Calculated properties

A Nb-site vacancy in niobium sulfide NbS4 (space group C2/c) (in the growth environment that most promotes this defect) was studied in r2SCAN+rVV10 with HSE06 band edges (remark: further charges may be stable; From another starting structure this defect rearranged the whole cell, so a lower form exists, its energies are upper limits, and its levels may be wrong), where its formation energy with Fermi level in mid gap equals 1.20 eV.
Within r²SCAN, the hafnium cobalt arsenide Hf2CoAs2 (space group P6_3/mmc) is found to have an absorption of a small sphere in water (400 to 700 nm) of 13 μm²/μm³ and an absorption of a small sphere in water (700 to 1350 nm) of 3.6 μm²/μm³.
Within PET-OMat-S (machine-learned potential), ScAgSn (space group Amm2) is found to have a highest zone-centre vibration of the computed cell of 213.3 cm⁻¹.
Within MACE-MPA-0 (machine-learned potential), intermetallic MnAu3 (space group I4/mmm) (remark: not the ground state) is found to have a formation energy of -0.06 eV/atom.
Within r²SCAN, Ga7N3SbAs3 (space group R3) is found to have an energy of mixing from Ga7N3As4 and Ga7N3Sb4 in the R3 structure of 16.24 meV/atom.
A Cl atom occupying an O site in a-HfO (atomic ratio Hf:O = 33.3:66.7) (site-averaged) was studied in HSE (remark: this method missed its lab check; a learned potential made the glass; only 3 of 6 sites gave a value), where its vertical level above valence band (charge 0 to +1) equals 3.66 eV, its vertical level below conduction band (charge 0 to +1) equals 1.97 eV, its vertical level above valence band (charge -1 to 0) equals 3.71 eV and its vertical level below conduction band (charge -1 to 0) equals 1.92 eV.
Within r²SCAN, the barium palladium silicide BaPd5Si3 (space group Cmcm) is found to have a plasma frequency of 3.20 eV, a rms Fermi velocity of 4.42 ×10⁵ m/s, a resistivity times mean free path of 22.5 ×10⁻¹⁶ Ω m², a lowest plasma frequency of 2.80 eV, a highest plasma frequency of 3.78 eV and a resistivity times mean free path along best axis of 17.2 ×10⁻¹⁶ Ω m².
Li2BeI4 (space group I-42m) was studied in r2SCAN+rVV10, where its energy above hull equals 12 meV/atom, its cohesive energy equals 2.90 eV/atom, its density equals 3.83 g/cm³ and its formation energy with spin-orbit coupling equals -1.030 eV/atom.
Within r²SCAN, the strontium yttrium scandium oxide SrYScO4 (space group P-62m) is found to have a formation energy of -3.59 eV/atom.
Within r²SCAN, Nb2O13Se4 (space group Pc) is found to have a formation energy of -1.53 eV/atom.
Eu2SiO3Cl2 (space group I4/m) was studied in r²SCAN, where its field gradient Vzz (Eu) equals 17.8 ×10²¹ V/m², its field gradient's asymmetry (Eu) equals 0.65, its quadrupole coupling size (Eu) equals 389 MHz, its highest NQR line (Eu) equals 109 MHz, its field gradient Vzz (Si) equals -4.71 ×10²¹ V/m² and its field gradient's asymmetry (Si) equals 0.41.
A Cd-site vacancy in magnesium cadmium oxide MgCdO2 (space group Cm) (2a (0.51, 0, 0.51), allowed μi giving the lowest defect ΔHf) was studied in r2SCAN with HSE06 band edges, where its formation energy with Fermi level in mid gap equals 3.95 eV.
Within r2SCAN+SOC, the (101) surface of RhAuIn4 (space group P4/mmm) (11.1 Å film) is found to have a work function of 4.11 eV.
Cd4S3Te (space group Cm) was studied in r²SCAN, where its volume equals 27.7 Å³/atom.
Within r2SCAN+rVV10, the sodium tin phosphide NaSnP (space group P3m1) is found to have a formation energy of -0.39 eV/atom.
intermetallic Y4Mg3Ir2 (space group P2/m) was studied in r²SCAN, where its nearest neighbours (Y–Ir) equals 2.72 Å and its nearest neighbours (Mg–Ir) equals 2.91 Å.
Within r2SCAN+rVV10, SiTe (space group P-3m1) is found to have a layer strain when freed of -1.6 %, a layer spacing in the crystal of 4.00 Å and a shortest contact between layers of 2.70 Å.
Pd5Sn3 (space group Cmmm) was studied in r²SCAN, where its calculated band gap with spin-orbit coupling equals 0.00 eV.
Within r2SCAN+rVV10, Ba2Cu2ThSe5 (space group C2/m) is found to have a hole mass (along b) of 0.62 m_e, a hole mass (at 6° from a) of 1.2 m_e and a hole mass (at 6° from the normal to the ab plane) of 3.2 m_e.
Within r²SCAN, the potassium strontium mercury fluoride K2SrHgF8 (space group P2/m) is found to have a calculated least direct gap of 0.54 eV and a calculated band gap with spin-orbit coupling of 0.44 eV.
an orthorhombic W2C(101)/tetragonal ZrGeO4(112) junction was studied in r2SCAN+rVV10, where its shortest distance across equals 2.11 Å and its interface dipole equals 0.14 eV.
AsNdOZn (space group P4/nmm) was studied in a photovoltaic cell's simulation (drift-diffusion, with HSE06's gap and AMSET on r2SCAN's bands), where its cell efficiency under the lamp equals 3.53 %, its fill factor under the lamp equals 58 %, its short-circuit current per watt under the lamp equals 110 mA/W and its open-circuit voltage under the lamp equals 0.55 V.
the nickel aluminum germanide Ni3Al3Ge4 (space group Im-3m) was studied in r²SCAN, where its density equals 6.18 g/cm³, its cohesive energy equals 4.21 eV/atom and its states at Fermi level equals 0.326 per eV per atom.
Electrons in ZnSiSb2 (space group I-42d) was studied in HSE06+SOC, where its Seebeck coefficient at 300 K (doping 1e+18 per cm³) equals -511 μV/K, its Seebeck coefficient at 300 K (doping 1e+19 per cm³) equals -320 μV/K, its Seebeck coefficient at 300 K (doping 1e+20 per cm³) equals -153 μV/K and its Seebeck coefficient at 300 K (doping 1e+21 per cm³) equals -49 μV/K.